{"compound": "Ag2CdSiTeSe3", "space_group": "Cm", "system": "N on Te's site", "method": "DD-RSH-CAM", "(0/-1) acceptor level above the valence band [eV]": 0.10, "(0/-1) acceptor level below the conduction band [eV]": 1.42}
{"compound": "Mn2IrCo2PtAl2", "space_group": "P-4m2", "system": "Cu substituting for Ir, 1 in 4", "method": "PET-OMat-S (machine-learned potential)", "energy of substitution [eV]": 1.21}
{"compound": "Zr₃ReAl₃Si₂", "space_group": "P6̄2m", "method": "rMS-RPBEl", "calculated E_gap [eV]": 0.00}
{"compound": "CaMgPt₂", "space_group": "Pmmm", "method": "DFT-r2SCAN", "Vzz(Ca) [×10²¹ V/m²]": 3.64, "(Vxx − Vyy)/Vzz at the Ca site": 0.32, "Ca NQCC (absolute value) [MHz]": 3.59, "highest nuclear quadrupole resonance frequency of calcium [MHz]": 0.761, "Vzz(Mg) [×10²¹ V/m²]": -0.48, "(Vxx − Vyy)/Vzz at the Mg site": 0.98}
{"compound": "PtPd₂Li", "space_group": "P4/mmm", "method": "HSEsol", "N(E) within ~0.2 eV of EF [states/eV per atom]": 0.607, "mean carrier speed at the Fermi energy [10⁵ m/s]": 4.625, "polycrystalline shear modulus in the Voigt-Reuss-Hill approximation [GPa]": 57.51, "Young's modulus (Voigt–Reuss–Hill average) [GPa]": 154.5, "c11 [GPa]": 212.2, "c12 [GPa]": 113.8}
{"compound": "C₃N", "space_group": "Cmmm", "method": "r²SCAN+rVV10", "PDOS(EF) of carbon 2p orbitals per eV per atom of C": 0.005, "PDOS(EF) of nitrogen 2p orbitals per eV per atom of N": 0.00}
{"compound": "In2Nb6VCl18", "space_group": "R-3", "method": "r²SCAN+U", "bulk modulus B0 [GPa]": 32}
{"compound": "ordered NaCaAs₀.₇₅P₀.₂₅", "space_group": "P4̄3m", "method": "PET-OMAD-S (machine-learned potential)", "polycrystalline shear modulus in the Voigt-Reuss-Hill approximation [GPa]": 20.76, "Young's modulus (Voigt–Reuss–Hill average) [GPa]": 51.90, "largest normal-mode wavenumber at the simulation cell's Brillouin-zone center [1/cm]": 235.3, "E_mix (ref. NaCaP and NaCaAs, both F4̄3m) [meV atom⁻¹]": 1.003, "isotropic Poisson ratio (VRH)": 0.250, "polycrystalline longitudinal sound velocity [km s⁻¹]": 4.861}
{"compound": "Y4InN2S", "space_group": "P-6m2", "method": "DFT-r2SCAN", "worst-axis resistivity scaling figure of merit ρ0 × λ [×10⁻¹⁶ Ω m²]": 121}
{"compound": "RbCdNiCl₆", "space_group": "C2", "method": "r²SCAN+U+rVV10", "effective mass of electrons [m0]": 6.30}
{"compound": "MgRhIrSn", "space_group": "F4̄3m", "method": "DFT-r2SCAN", "reflectivity at 450 nm [%]": 45, "reflectivity at 550 nm [%]": 49, "reflectivity at 633 nm [%]": 49, "reflectivity at 650 nm [%]": 49}
{"compound": "Nb2Ru3", "space_group": "I4/mmm", "method": "SCAN+rVV10", "N(E) within ~0.4 eV of EF [states/eV per atom]": 0.634}
{"compound": "Ca2Zr7O16", "space_group": "R-3", "method": "r²SCAN + spin-orbit coupling", "valence-band spin splitting [meV]": 0.00, "linear spin-splitting coefficient for holes [eV Å]": 0.00, "spin splitting of the conduction band [meV]": 0.00, "CB spin-splitting coefficient α [eV Å]": 0.00}
{"compound": "NbMoIr2", "space_group": "P4/mmm", "method": "DFT-r2SCAN", "elastic constant C11 [GPa]": 410, "elastic constant C12 [GPa]": 267, "elastic constant C13 [GPa]": 218, "elastic constant C33 [GPa]": 503, "elastic constant C44 [GPa]": 179, "elastic constant C66 [GPa]": 225}
{"compound": "Y2Mg", "space_group": "P4/mmm", "method": "DFT-r2SCAN", "bulk modulus B0 [GPa]": 42}
{"compound": "NiSe₅", "space_group": "Cmmm", "method": "r²SCAN+rVV10", "geometric thickness of one layer (without vdW radii) [Å]": 3.81, "basal spacing of the crystal [Å]": 6.65, "shortest interlayer contact distance d_min [Å]": 3.36}
{"compound": "HfGeS₃", "space_group": "Pnma", "system": "evaluated at temperature T = 300 K", "method": "r²SCAN+rVV10", "median vg of heat-carrying phonons along the direction of lowest κ [km s⁻¹]": 1.2, "median heat-carrier lifetime in the least thermally conductive direction [ps]": 40}
{"compound": "CaRhIn₄", "space_group": "Pmma", "method": "DFT-r2SCAN", "net magnetic moment μ [μB per atom]": 0.00}
{"compound": "Sc₅Ga₂Te", "space_group": "I4/mcm", "method": "DFT-r2SCAN", "net magnetic moment μ [μB per atom]": 0.38}
{"compound": "OsAsSe", "space_group": "P2₁/c", "method": "r²SCAN+rVV10", "net magnetic moment μ [μB per atom]": 0.00}
{"compound": "quadruple perovskite CaCu₃Mn₄O₁₂", "space_group": "Im3̄", "method": "r²SCAN+U", "net magnetic moment μ [μB per atom]": 0.45}
{"compound": "Sr₃In₂(SeO₃)₆", "space_group": "R3̄c", "method": "DFT-HSE06", "calculated minimum direct energy gap [eV]": 5.38, "calculated fundamental gap including spin–orbit effects [eV]": 5.33}
{"compound": "Fm-3m Ar(100) on R-3c Al2O3(11-23), fit 2", "method": "r²SCAN+rVV10", "work per unit area to separate the interface into two free surfaces [J/m²]": 0.234, "minimum atom–atom distance between film and substrate [Å]": 2.61, "interface dipole [eV]": -0.803}
{"compound": "Ba₂Pt₄In₃Bi", "space_group": "P4̄m2", "method": "DFT-r2SCAN", "absorption cross section per unit volume of a small sphere in water from 400 to 700 nm [μm²/μm³]": 28, "absorption cross section per unit volume of a small sphere in water from 700 to 1350 nm [μm²/μm³]": 4.1}
{"compound": "ScCoIr₂B", "space_group": "P4/mmm", "method": "DFT-r2SCAN", "worst-axis resistivity scaling figure of merit ρ0 × λ [×10⁻¹⁶ Ω m²]": 28.5, "spin polarization of the current [%]": 12}
{"compound": "Zr₄Ni₄LiAg", "space_group": "P4/m", "method": "DFT-HSE06", "calculated E_gap [eV]": 0.00}
{"compound": "CuAu-ordered copper indium disulfide", "space_group": "P4̄m2", "method": "DFT-r2SCAN", "√⟨u_c²⟩ of Cu at 298 K [Å]": 0.137, "rms thermal displacement of Cu atoms normal to the c axis at 298 K [Å]": 0.130, "√⟨u_c²⟩ of In at 298 K [Å]": 0.105, "rms thermal displacement of In atoms normal to the c axis at 298 K [Å]": 0.102, "√⟨u_c²⟩ of S at 298 K [Å]": 0.097, "rms thermal displacement of S atoms normal to the c axis at 298 K [Å]": 0.101}
{"compound": "Zr₂Co₂Sn", "space_group": "Cmmm", "method": "DFT-r2SCAN", "N(EF) [per eV per atom]": 0.65}
{"compound": "Rh7Bi4S4", "space_group": "C2/m", "method": "DFT-r2SCAN", "⟨ε2^inter⟩ (800–2500 nm)": 35}
{"compound": "BeO", "system": "Ga migration by the vacancy mechanism, wurtzite, on Be's site, paired with a vacancy of Be, charge -1", "method": "DFT-HSE06", "remark": "this method missed its lab check", "barrier height for (0 0 1) in-plane migration [eV]": 1.80}
{"compound": "bcc Li(100) on a monoclinic HfZrO₄(001) [ferroelectric hafnia (100)] substrate", "method": "r²SCAN+rVV10", "minimum atom–atom distance between film and substrate [Å]": 1.87, "interface dipole [eV]": -0.69}
{"compound": "GaGeSi₆", "space_group": "R3", "method": "HSEsol+SOC", "N(E) within ~0.2 eV of EF [states/eV per atom]": 0.155}